Simulation summary

the BaO (100) [Fm3̄m]/AgScSe₂ (101̄2) [P3̄m1] interface was studied in r2SCAN+rVV10, where its work of separation (WoS) equals 0.88 J/m^2, its shortest distance across the interface equals 1.88 Å and its interfacial dipole equals -2.38 eV. Br₃F in Cmc2₁, No. 36 (at 2 gigapascals) was studied in HSE06+D3, where its longest Br–neighbour distance in the first coordination sphere equals 2.750 Å and its relative change in volume ΔV/V0 equals -18.62 %. Within PBE0, pseudowollastonite (CaSiO₃) in C2/c, No. 15 (remark: without LO-TO splitting) is found to have a top zone-centre optical mode of 1178 cm^-1. BeNaAgSiSe₄ in I4̄, No. 82 was studied in DFT-HSE06, where its mh* (harmonic average over directions) equals 1.200 m_0. K2UCl4F2 in P-1 was studied in r2SCAN+U, where its mean atoms-in-molecules (AIM) charge on K equals 0.89 e, its mean atoms-in-molecules (AIM) charge on U equals 2.60 e, its mean atoms-in-molecules (AIM) charge on Cl equals -0.74 e and its mean atoms-in-molecules (AIM) charge on F equals -0.72 e. Within r2SCAN+DMFT at 600 K with a fixed double counting, paramagnetic, NaCaCo2N2 in P42/nnm (double counting: fixed, bands: r2scan, kelvin: 600) is found to have a DMFT-calculated electronic gap of the paramagnet of 0.0 eV, a largest screened local moment along one axis from paramagnetic DMFT of 1.40 μB and a maximum instantaneous local moment along a single axis (DMFT) of 1.79 μB. Within DFT-r2SCAN, Sr₂NiSn₈ in P4/mmm, No. 123 is found to have a Vzz(Sr) of 0.90 ×10²¹ V/m², an electric field gradient asymmetry η at the strontium nucleus of 0.00, an unsigned quadrupole coupling constant (QCC) of Sr of 6.62 MHz, a position of the highest-frequency peak in the strontium NQR spectrum of 1.10 MHz, a Vzz(Ni) of -0.54 ×10²¹ V/m² and an electric field gradient asymmetry η at the nickel nucleus of 0.00. Within DFT-r2SCAN, Au2TiSn in P4/mmm is found to have a mean atomic volume of 18 Å^3/atom. Within r2SCAN+rVV10, CuScSb₂S₅ in Cmc2₁, No. 36 is found to have an average volume of copper atoms by Bader partitioning of 13.1 Å³, an average volume of scandium atoms by Bader partitioning of 10.1 Å³, an average volume of antimony atoms by Bader partitioning of 22.6 Å³ and an average volume of sulfur atoms by Bader partitioning of 26.0 Å³. Li2AgPbF8 in Cmmm was studied in DFT-r2SCAN, where its magnitude of the Ag spin magnetic moment with spin-orbit coupling equals 0.54 μB. PdPt4S8 in R-3m (at 300 K) was studied in DFT-r2SCAN, where its median speed of heat-carrying phonons along the lowest-κ direction equals 1.5 km s⁻¹ and its median lifetime of the phonons responsible for heat conduction along the hardest heat-flow direction equals 11 ps. SnSb2Te4 on PbI2 was studied in r2SCAN+rVV10, where its interlayer adhesion energy equals 10.77 meV Å⁻² and its interlayer distance equals 3.754 Å. Within DFT-r2SCAN, Sr₂CuZn₇ in P4̄m2, No. 115 is found to have a mean atomic volume of 20 Å^3/atom. shirokshinite (KNaMg₂Si₄O₁₀F₂) (absolute temperature 600 K) was studied in DFT-r2SCAN, where its a-axis lattice thermal conductivity equals 5.8 W/(m·K), its LTC along the b-axis equals 6.0 W/(m·K) and its phonon thermal conductivity parallel to c equals 0.94 W/(m·K). BaAg2AsTe4 in I222 was studied in r2SCAN+rVV10, where its Ag 4d projected DOS at the Fermi level (states/eV per Ag atom) equals 0.088, its Ba 5d projected DOS at the Fermi level (states/eV per Ba atom) equals 0.10, its As 4s projected DOS at the Fermi level (states/eV per As atom) equals 0.35, its As 4p projected DOS at the Fermi level (states/eV per As atom) equals 0.071, its Te 5s projected DOS at the Fermi level (states/eV per Te atom) equals 0.010 and its Te 5p projected DOS at the Fermi level (states/eV per Te atom) equals 0.60. Pb₃TiO₅ in P2₁, No. 4 was studied in DFT-r2SCAN, where its mean atoms-in-molecules (AIM) charge on Pb equals 1.32 e, its mean atoms-in-molecules (AIM) charge on Ti equals 2.21 e and its mean atoms-in-molecules (AIM) charge on O equals -1.23 e.